Mo3C2P (space group R32, No. 155) was studied in PBEsol+DMFT, where its Sommerfeld parameter γ equals 4.488 mJ/(mol K²).
Within PBEsol+DMFT, Ru3Ir8 (space group C2/m, No. 12) is found to have a Sommerfeld parameter γ of 21.60 mJ/(mol K²).
Measurements on Ni3Al (Pm-3m) find a cohesive energy of 4.62 eV per atom (L1_2), a Sommerfeld coefficient of 26 mJ/(mol K²) (Cu3Au type) and a density of 7.5 g/cm³. gamma′-trinickel aluminide (Ni3Al) was studied in r2SCAN meta-GGA, where its ΔE_hull equals 0.0 meV per atom, its cohesion energy equals 4.81 eV per atom, its electronic density of states at the Fermi level N(E_F) equals 0.51 per eV per atom, its band value of the electronic specific heat coefficient equals 4.80 mJ/(mol K²) and its density equals 7.69 g/cm^3.
Within r2SCAN+U, Yb2CoRuO6 (space group P-1, No. 2) is found to have a ΔE_hull of 77 meV per atom, an electronic density of states at the Fermi level N(E_F) of 0.92 per eV per atom, a band value of the electronic specific heat coefficient of 21.7 mJ/(mol K²), a density of 8.68 g/cm^3 and a heat of formation with spin-orbit effects included of -2.376 eV per atom.
TmPtSi (space group Pnma) was studied in r2SCAN meta-GGA (remark: 4f levels left out), where its ΔE_hull equals 6 meV per atom, its electronic density of states at the Fermi level N(E_F) equals 0.38 per eV per atom, its band value of the electronic specific heat coefficient equals 2.67 mJ/(mol K²), its density equals 12.09 g/cm^3 and its heat of formation with spin-orbit effects included equals -1.299 eV per atom.
Within r2SCAN meta-GGA, Rh7Ga3 (space group C2/m) is found to have a ΔE_hull of 28 meV per atom, a cohesion energy of 5.07 eV per atom, an electronic density of states at the Fermi level N(E_F) of 0.64 per eV per atom, a band value of the electronic specific heat coefficient of 15.2 mJ/(mol K²) and a density of 11.2 g/cm^3.
NiInSn (space group F-43m, No. 216) was studied in PBEsol+DMFT, where its Sommerfeld parameter γ equals 2.790 mJ/(mol K²).
Pd7Ga3 (space group C2/m) was studied in r2SCAN meta-GGA, where its molar heat capacity at constant volume at 50 K equals 89 J/(mol K), its molar heat capacity at constant volume at 100 K equals 177 J/(mol K), its molar heat capacity at constant volume at 200 K equals 227 J/(mol K), its molar heat capacity at constant volume at 298 K equals 239 J/(mol K), its molar heat capacity at constant volume at 600 K equals 247 J/(mol K) and its molar heat capacity at constant volume at 1000 K equals 248 J/(mol K).